At the r2SCAN level, Al₂SeO₆ in Pnnm shows a frequency of the strongest IR mode of 527 1/cm, an intensity of the strongest IR band of 1412 km/mol, a total integrated IR intensity of 6792 km/mol and a largest ωLO among the polar modes of 879 1/cm.